First-principles data

PtMoV₂ (P4/mmm, no. 123) by r²SCAN -> vanadium 3d density of states at the Fermi energy per eV per vanadium atom 1.19, molybdenum 4d density of states at the Fermi energy per eV per molybdenum atom 0.26, platinum 5d density of states at the Fermi energy per eV per platinum atom 0.51